DFT results

| Formula | Space group | Method | Result |
|---|---|---|---|
| monoclinic Sb$_{3}$AlN$_{3}$As | Pm, No. 6 | r²SCAN | cell volume 152.3 Å³; number of atoms in the cell 8; volume per atom 19.04 Å³ |
| hexagonal Ti$_{4}$InC$_{2}$As | P$\bar{6}$m2, No. 187 | r2SCAN-L | volume of the conventional unit cell 113.9 Å³; number of formula units Z 1 |
| orthorhombic Sr$_{2}$CdSb$_{2}$ | Cmc2$_{1}$, No. 36 | r2SCAN+rVV10 | cell volume V (Z = 4) 667.6 Å³ |
| tetragonal YMg$_{6}$Zr | P4/mmm, No. 123 | r2SCAN+rVV10 | cell volume V (Z = 1) 188.1 Å³ |
| cubic TaNb$_{3}$Co$_{12}$ | Im$\bar{3}$m, No. 229 | MACE-MPA-0 (machine-learned potential) | conventional cell volume 389.4 Å³; number of formula units Z 2 |
| orthorhombic Rb$_{2}$PbO$_{3}$ | Cmc2$_{1}$, No. 36 | r2SCAN+rVV10 | cell volume V (Z = 4) 479.0 Å³ |
| rhombohedral BaSrSbCl | R3m, No. 160 | PBEsol+D3(BJ) | conventional cell volume (hexagonal axes) 400.8 Å³; number of formula units Z 3 |
| orthorhombic MnNiRhPt | Pmmm, No. 47 | r²SCAN | cell volume V (4 atoms) 53.68 Å³; volume per atom 13.42 Å³ |
| tetragonal Ta$_{2}$VPd$_{12}$ | I4/m, No. 87 | SevenNet-0 (machine-learned potential) | volume of the unit cell (Z = 2) 462.4 Å³; volume per atom 15.41 Å³ |
| orthorhombic MgHfZnIn | Pmmm, No. 47 | r²SCAN | unit cell volume 76.72 Å³; number of formula units Z 1 |
| rhombohedral BiSbSTe$_{2}$ | R3m, No. 160 | PET-MAD-S 1.6+D3(BJ) (machine-learned potential) | unit cell volume (hexagonal axes) 459.8 Å³; number of formula units Z 3 |
| tetragonal Rb$_{2}$AuBr$_{7}$ | I4/mmm, No. 139 | r2SCAN+rVV10 | unit cell volume 700.6 Å³; number of formula units Z 2 |
| tetragonal CsRbGe$_{2}$Cl$_{6}$ | P4/mmm, No. 123 | PET-OMat-S (machine-learned potential) | volume of the unit cell 301.6 Å³; number of formula units Z 1 |
| trigonal PbGe$_{5}$C$_{2}$ | P3m1, No. 156 | optB88-vdW | volume of the unit cell 174.7 Å³; number of formula units Z 1; volume per atom 21.83 Å³ |
| Ti3PdPt2Ge2Si | Amm2 | r²SCAN | unit cell volume (18 atoms) 275.4 Å³ |
| tetragonal MgZrRuCu | P4mm, No. 99 | TM | unit cell volume 65.01 Å³; number of atoms in the cell 4 |
| monoclinic Hf$_{3}$TaSiGe | C2, No. 5 | PET-OMat-S (machine-learned potential) | cell volume 220.3 Å³; number of formula units Z 2; volume per atom 18.36 Å³ |
| LaAlO3 | P63/mmc | r2SCAN+D3(BJ) | cell volume (10 atoms) 134.5 Å³ |
| Ge3SSeTe | Imm2 | revPBE | unit cell volume (12 atoms) 305.9 Å³; volume per atom 25.49 Å³ |
| rhombohedral ZnIn$_{2}$GeO$_{6}$ | R3, No. 146 | HSE | unit cell volume (hexagonal axes, 30 atoms) 337.1 Å³ |
| trigonal PtTh$_{2}$F$_{2}$ | P$\bar{3}$m1, No. 164 | r2SCAN+rVV10 | unit cell volume 103.8 Å³; number of formula units Z 1 |
| monoclinic BiSbBr$_{2}$ | C2/m, No. 12 | HSEsol | unit cell volume 542.4 Å³; number of formula units Z 4; volume per atom 33.90 Å³ |
| orthorhombic W$_{2}$MoSi$_{6}$ | C222, No. 21 | PET-OMAD-S+D3(BJ) (machine-learned potential) | volume of the conventional unit cell 231.7 Å³; number of formula units Z 2; volume per atom 12.87 Å³ |
| Co2NiAl2 | R3m | r²SCAN | cell volume (hexagonal axes) 174.6 Å³; number of atoms in the cell 15; volume per atom 11.64 Å³ |